Computed values

Formula & Symmetry & Method & Result \\
\hline
LiOH & R3m & BLYP & unit cell volume (hexagonal axes, Z = 3) 72.92 Å³; volume per atom 8.102 Å³ \\
Ge-I & - & DFT-LDA & volume of the conventional unit cell 174.8 Å³; number of atoms in the cell 8 \\
intermetallic Tl₃Pb & P6₃/mmc & DFT (PBE) & cell volume V 253.2 Å³; number of atoms in the cell 8 \\
TlO₃Br & R3m & BEEF-vdW & conventional cell volume (hexagonal axes) 313.9 Å³; number of atoms in the cell 15; volume per atom 20.93 Å³ \\
hafnium zirconium sulfide (Hf₃ZrS₈) & R-3m & rev-vdW-DF2 & volume of the unit cell (hexagonal axes, 36 atoms) 824.9 Å³ \\
YBiO4 & C2/c & MACE-MPA-0+D3(BJ) (machine-learned potential) & cell volume (Z = 4) 323.7 Å³ \\
intermetallic AlIn & P4/mmm & DFT (PBE) & unit cell volume (2 atoms) 44.02 Å³; volume per atom 22.01 Å³ \\
CdBe₃S₂Te₂ & Pm & DFT (PBEsol) & unit cell volume (Z = 1) 164.2 Å³ \\
CaPb2PSb & P3m1 & PET-MAD-S 1.6 (machine-learned potential) & unit cell volume (Z = 1) 155.7 Å³; volume per atom 31.15 Å³ \\
tetragonal KN3 & I4/mcm & BLYP & unit-cell volume 290.2 Å³; number of atoms in the cell 16 \\
potassium vanadium selenide (K₃VSe₄) & I-43m & DFT (r2SCAN) & unit-cell volume (Z = 2) 501.0 Å³ \\
intermetallic FeCo₉ & Amm2 & EAM (force field) & unit cell volume (Z = 2) 223.0 Å³ \\